Crystal & Space group & System & Functional & Remark & Result \\
\hline
tetragonal PbMn(SO$_4$)$_2$ & P4$_3$2$_1$2 & - & HSE06 hybrid DFT & - & high-frequency dielectric constant 2.99; refraction index 1.73; optical birefringence 0.013; R (below E$_g$) 0.071; electronic polarizability α$_e$ 15.1 Å³ per formula unit \\
tetragonal Ba$_2$YAgO$_4$ & P4/mmm & - & WC & - & atomic volume 19.8 Å3/atom \\
carbon (110) (Fd$\bar{3}$m) with a calcium hydride (001) (Pnma) overlayer & - & - & r2SCAN+rVV10 & - & smallest cross-interface atomic separation 1.10 Å \\
alpha-GeTe & R3m & $\mathrm{Y_{Ge}}$, in the growth limit that most favours this defect & r2SCAN+rVV10 with HSE06 band edges & further charges may be stable & defect formation energy at mid-gap 1.06 eV \\
tetragonal TaV$_2$Sn & P4/mmm & - & r2SCAN meta-GGA & - & NN Ta–V separation 2.78 Å; NN V–Sn separation 2.78 Å \\
monoclinic PdPt$_3$Au & C2/m & - & r2SCAN meta-GGA & - & EFG tensor eigenvalue V$_{zz}$ for Pd 1.25 ×10²¹ V/m²; magnitude of C$_Q$(Pd) 20.0 MHz; highest zero-field quadrupole resonance frequency of the Pd nuclei 5.65 MHz \\
MgCu2-type ZrW$_2$ & - & - & r2SCAN meta-GGA & - & ħω_ph at 50% of cumulative ρ(77 K) 18 meV \\
Ba3In2O5Cl2 & I4/mmm & - & r2SCAN+rVV10 & - & theoretical bandgap energy 2.23 eV \\
InGaP$_2$ (112) (P$\bar{4}$m2) [zincblende (110)] with a bismuth dioxide (100) (C2/c) overlayer & - & - & r2SCAN+rVV10 & - & W$_{sep}$ 1.14 J/m2; smallest cross-interface atomic separation 1.57 Å; interfacial dipole energy -0.71 eV \\
Ti6BAs2 & P-62m & - & r2SCAN meta-GGA & - & EFG tensor eigenvalue V$_{zz}$ for B -0.77 ×10²¹ V/m²; EFG asymmetry (B) 0.00; magnitude of C$_Q$(B) 0.756 MHz; highest zero-field quadrupole resonance frequency of the B nuclei 0.378 MHz; EFG tensor eigenvalue V$_{zz}$ for As 0.76 ×10²¹ V/m²; EFG asymmetry (As) 0.00 \\
CuAl6 & C2/m & at 10 GPa & DFT (PBEsol) & - & atomic volume 14.1 Å3/atom \\
monoclinic CaMg$_5$Cl$_{12}$ & C2/m & - & r2SCAN+rVV10 & - & mean Bader basin volume V$_{Bader}$ of Ca 12.5 Å3; mean Bader basin volume V$_{Bader}$ of Mg 5.5 Å3; mean Bader basin volume V$_{Bader}$ of Cl 31.0 Å3 \\
triclinic CuRuF$_6$ & P$\bar{1}$ & - & r2SCAN meta-GGA & - & centroid of the phonon DOS 296 cm^-1; Debye temperature from the mean phonon frequency 568 K; largest phonon band gap 52 cm^-1; zero-point energy 55.0 meV per atom; heat capacity per unit mass at constant volume and 298 K 0.589 J/(g K) \\
cubic PdInSn & F$\bar{4}$3m & - & r2SCAN meta-GGA & - & imaginary dielectric function ε$_2$ (interband only) at 0.5 eV 26; imaginary dielectric function ε$_2$ (interband only) at 0.75 eV 19; imaginary dielectric function ε$_2$ (interband only) at 1 eV 17; imaginary dielectric function ε$_2$ (interband only) at 1.25 eV 16; imaginary dielectric function ε$_2$ (interband only) at 1.5 eV 15; imaginary dielectric function ε$_2$ (interband only) at 2 eV 26 \\
Ba2SnS4 & Ama2 & - & r2SCAN+rVV10 and r2SCAN & - & frequency of the most intense IR-active phonon 228 cm^-1; integrated intensity of the strongest infrared absorption band 292 km/mol; total integrated IR intensity 2110 km/mol; wavenumber of the highest-lying longitudinal polar phonon 367 cm^-1 \\
hexagonal Mg$_6$RuIn$_2$ & P$\bar{6}$2m & - & DFT (PBEsol) & - & atomic volume 20.6 Å3/atom \\
hexagonal SmNiP & P6$_3$/mmc & - & r2SCAN meta-GGA & - & R(450 nm) 29 %; R(550 nm) 33 %; R(633 nm) 46 %; R(650 nm) 49 % \\
beryllium sulfide (100) (F$\bar{4}$3m) with an YPt$_2$ (100) (Fd$\bar{3}$m) overlayer & - & - & r2SCAN+rVV10 & this method failed a lab check: work of separation & W$_{sep}$ 2.08 J/m2 \\
RbCd5 & P6/mmm & on the lattice of RbAu5 & r2SCAN+SOC & - & theoretical bandgap energy 0.00 eV \\
orthorhombic HoPdGe & Pmmn & - & r2SCAN meta-GGA & - & Ho 5d projected DOS at the Fermi level (states/eV per Ho atom) 0.36; Pd 4d projected DOS at the Fermi level (states/eV per Pd atom) 0.17; Ge 4s projected DOS at the Fermi level (states/eV per Ge atom) 0.014; Ge 4p projected DOS at the Fermi level (states/eV per Ge atom) 0.30 \\
rutile ZnF2 & P42/mnm & holes & HSE06 + spin-orbit coupling & - & thermopower at 300 K for a doping level of 1e+18 cm⁻³ 821 uV/K; thermopower at 300 K for a doping level of 1e+19 cm⁻³ 623 uV/K; thermopower at 300 K for a doping level of 1e+20 cm⁻³ 425 uV/K; thermopower at 300 K for a doping level of 1e+21 cm⁻³ 232 uV/K \\
monoclinic SrZn$_3$Ga$_2$ & C2/m & - & r2SCAN meta-GGA & - & R(450 nm) 62 %; R(550 nm) 60 %; R(633 nm) 59 %; R(650 nm) 59 % \\
monoclinic ZrNb$_3$Fe$_4$P$_4$ & Pm & - & HSE06 hybrid DFT & - & theoretical bandgap energy 0.00 eV \\
NiO2 & P63mc & at 600 K & r2SCAN+U+rVV10 & - & phononic part of the thermal conductivity for heat flow along the crystallographic a axis 170 W/(m K); lattice thermal conductivity along the b axis 170 W/(m K); c-axis lattice thermal conductivity 1.7 W/(m K) \\
orthorhombic Ba$_2$MnSe$_3$ & Cmcm & - & r2SCAN+rVV10 & - & EFG tensor eigenvalue V$_{zz}$ for Mn -2.92 ×10²¹ V/m²; EFG asymmetry (Mn) 0.36; magnitude of C$_Q$(Mn) 23.3 MHz; highest zero-field quadrupole resonance frequency of the Mn nuclei 6.82 MHz \\
tetragonal Mg$_2$ScAu & P4mm & - & r2SCAN meta-GGA & - & theoretical bandgap energy 0.00 eV \\
ZnPb2S3 & Immm & - & HSE06 hybrid DFT & - & theoretical direct band gap 1.677 eV \\
TbMnO3 & Pnma & - & r2SCAN+U & - & one-dimensional r.m.s. amplitude of vibration of terbium atoms at 0 K 0.031 Å; one-dimensional r.m.s. amplitude of vibration of manganese atoms at 0 K 0.037 Å; one-dimensional r.m.s. amplitude of vibration of oxygen atoms at 0 K 0.054 Å \\
LaSn2Bi2 & Cmcm & - & r2SCAN+rVV10 & - & optical absorption per unit volume of a small spherical particle in water between 400 and 700 nm 12 μm²/μm³; optical absorption per unit volume of a small spherical particle in water between 700 and 1350 nm 2.7 μm²/μm³ \\
rhombohedral ordered Zr$_{0.25}$Ti$_{0.75}$Te$_2$ & R$\bar{3}$m & - & mTASK & - & theoretical bandgap energy 0.00 eV \\
cubic ScZrNiZn & F$\bar{4}$3m & - & r2SCAN meta-GGA & - & number of electrons in occupied 3d states per Sc atom 1.9; centroid of the occupied Sc 3d PDOS (E$_F$ = 0) -2.04 eV; number of electrons in occupied 4d states per Zr atom 3.5; centroid of the occupied Zr 4d PDOS (E$_F$ = 0) -2.06 eV; number of electrons in occupied 3d states per Ni atom 8.8; centroid of the occupied Ni 3d PDOS (E$_F$ = 0) -2.21 eV \\
hafnium triselenide (001) (P2$_1$/m) covered by Y$_2$BiO$_2$ (001) (I4/mmm) & - & - & r2SCAN+rVV10 with HSE06 band edges & this method failed a lab check: a barrier's change between two metals on one substrate & electron barrier height -0.01 eV; hole barrier height 0.84 eV \\